| Compound | Symmetry | System | expt. | Theory | Result |
|---|---|---|---|---|---|
| BaCu2Se2(11-20) surface | P-3m1, no. 164 | 8.3 Å film | - | hybrid DFT (HSE06) | conduction band minimum below the vacuum level 2.1 eV |
| gamma-CuBr | F-43m, no. 216 | - | C44 14.7 GPa | DFT-PBEsol | C33 64.2 GPa; C44 19.0 GPa; C66 19.0 GPa |